{"formula": "Ni–Mo–B glass (50 at.% Ni, 10 at.% Mo and 40 at.% B)", "xc": "DFT-r2SCAN", "remark": "a learned potential made the glass; this method failed its lab check", "overall thermal conductivity λ at 300 K [W/m·K]": 4.93, "charge-carrier thermal conductivity at 300 K [W/m·K]": 4.13, "phonon thermal conductivity at 300 K [W/m·K]": 0.80}